DFT results

Calculations on Mg3V2O8 (Cmce) with HSE06 hybrid DFT yield a total spin moment of 0.00 μB per formula unit.

Calculations on tetragonal intermetallic CsSc3Ru2Sn (I4/mmm) with r2SCAN meta-GGA (remark: the magnetic order is undecided) yield a total spin moment of 0.19 μB per formula unit.

With DFT-LDA, we obtain for Mo2AlNi (Cmmm) a total spin moment of 0.00 μB per formula unit.

With PBE+U, we obtain for triclinic magnesium cobalt zinc oxide Mg2Co2ZnO5 (P1) a total spin moment of 0.00 μB per formula unit.

With OFR2, we obtain for tetragonal intermetallic Mn3FeNi2 (P4/mmm) (remark: another spin order may be lower) a total spin moment of 12.27 μB per formula unit.

With r2SCAN meta-GGA, we obtain for orthorhombic manganese cobalt germanide MnCoGe2 (Pmmm) (remark: the magnetic order is undecided) a total spin moment of 1.4 μB per formula unit.

Calculations on O3-LiVO2 with PBE+U (remark: in its own antiferromagnetic order) yield a total spin moment of 0.00 μB per formula unit.

With r2SCAN meta-GGA, we obtain for cubic titanium manganese carbide Ti4Mn2C (Fd-3m) a total spin moment of 2.39 μB per formula unit.

Calculations on tetragonal intermetallic YTi2Pd9 (P4/mmm) with r2SCAN meta-GGA yield a total spin moment of 0.00 μB per formula unit.

With r²SCAN+rVV10, we obtain for monoclinic CuRe2O8 (copper(II) perrhenate) (C2/m) a total spin moment of 0.00 μB per formula unit.

With r2SCAN meta-GGA, we obtain for chalcopyrite cadmium silicon arsenide a total spin moment of 0.00 μB per formula unit.

With r²SCANh, we obtain for rhombohedral BaSrNH (R3m) a total spin moment of 0.00 μB per formula unit.

Calculations on orthorhombic intermetallic BaNiPbSn3 (Cmcm) with DFT (PBE) yield a total spin moment of 0.00 μB per formula unit.

Calculations on monoclinic vanadium nickel silicide VNiSi3 (P2/m) with DFT (PBEsol) (remark: another spin order may be lower) yield a total spin moment of 1.04 μB per formula unit.

With vdW-DF-cx, we obtain for tetragonal tantalum selenide Ta3Se2 (I4/mmm) a total spin moment of 0.00 μB per formula unit.

With r2SCAN meta-GGA, we obtain for GdSbSO2 (Cm) (remark: another spin order may be lower) a total spin moment of 7.0 μB per formula unit.

With r2SCAN meta-GGA, we obtain for cubic Mg4P6N12Te (I-43m) a total spin moment of 0.00 μB per formula unit.

With r2SCAN meta-GGA, we obtain for hexagonal BaGdZn3GaO7 (P63mc) a total spin moment of 7.00 μB per formula unit.

Calculations on cubic Sr6Zn3Ga2Ge2Se16 (I213) with r²SCAN+rVV10 yield a total spin moment of 0.00 μB per formula unit.

Calculations on tetragonal UBi2 (uranium dibismuthide) (P4/nmm) with rVV10 (remark: not the ground state) yield a total spin moment of 2.11 μB per formula unit.

Calculations on trigonal lithium manganese selenide LiMnSe2 (P3m1) with r2SCAN meta-GGA yield a total spin moment of 4.0 μB per formula unit.

With r2SCAN meta-GGA, we obtain for η-manganese(II) nitride a total spin moment of 0.00 μB per formula unit.

Calculations on RuCrSb2 (Pmc21) with DFT (PBEsol) (remark: another spin order may be lower) yield a total spin moment of 2.89 μB per formula unit.

With BEEF-vdW, we obtain for monoclinic RuBr3 (ruthenium(III) bromide) (C2/m) (remark: another spin order may be lower) a total spin moment of 1.0 μB per formula unit.

Calculations on monoclinic Ag8Au(BC4N4)7(CN)4 (Cm) with r2SCAN meta-GGA yield a total spin moment of 0.00 μB per formula unit.

Calculations on monoclinic V2SiO6 (C2/c) with r²SCAN+U yield a total spin moment of 0.00 μB per formula unit.

With r2SCAN meta-GGA, we obtain for HfPt6Pb (P4/mmm) a total spin moment of 0.00 μB per formula unit.

Calculations on CdSnO2(OH)2 (Cm) with r2SCAN meta-GGA yield a total spin moment of 0.00 μB per formula unit.

Calculations on CoNi2Fe3 (C2/m) with DFT (PBEsol) (remark: another spin order may be lower) yield a total spin moment of 10.14 μB per formula unit.

With r2SCAN meta-GGA, we obtain for cubic intermetallic NbW (Pm-3m) a total spin moment of 0.00 μB per formula unit.

With HSE06 hybrid DFT, we obtain for orthorhombic barium iron oxide Ba2Fe13O22 (Cmce) (remark: another spin order may be lower) a total spin moment of 64.00 μB per formula unit.

With r²SCAN+rVV10, we obtain for triclinic CuC6O4N8H4 (P-1) a total spin moment of 0.00 μB per formula unit.